DFT results

| Formula | Space group | System | Functional | Remark | Result |
|---|---|---|---|---|---|
| K₄Np₃HfS₈ | #166 | - | r²SCAN+rVV10 | - | maximum local spin magnetic moment μ_spin within a sphere 3.66 μ_B |
| KBa₄Bi₃O | #140 | - | r²SCAN+rVV10 | - | calculated smallest direct gap 1.13 eV; calculated Eg^SOC 0.85 eV |
| a-Si₀.₅₇Ba₀.₂₇B₀.₁₆O₀.₅₈N₀.₇₁ | - | - | r²SCAN+rVV10 | a learned potential made the glass | electronic contribution to the dielectric constant 3.22; static dielectric constant ε0 9.58 |
| Zr₃GeO₈ | #121 | Rh substitutional on Zr (Rh_Zr) (8-fold site), on 1 of 6 sublattice sites | sX-LDA | doubtful | calculated largest Eg near the Fermi energy 1.690 eV |
| NiCu₂Au | #47 | - | r²SCAN | - | N_3d(EF) of Ni in states/(eV·Ni atom) 0.73; N_3d(EF) of Cu in states/(eV·Cu atom) 0.14; N_5d(EF) of Au in states/(eV·Au atom) 0.051 |
| ZrNi4Ge2 | P42/mnm | - | r²SCAN | - | hyperbolic bandwidth 0.00 eV; average interband ε₂ between 800 and 2500 nm 48 |
| Ta₂Ge | #62 | - | r²SCAN | - | Vzz(Ge) 5.24 ×10²¹ V/m²; (Vxx − Vyy)/Vzz at the Ge site 0.91; absolute value of eQV_zz/h at the germanium nucleus 24.8 MHz; position of the highest-frequency peak in the germanium NQR spectrum 3.84 MHz |
| KRb₂Cu₃AsP | #160 | - | r²SCAN+D3(BJ)-ATM | - | V/N 25.3 Å³ per atom |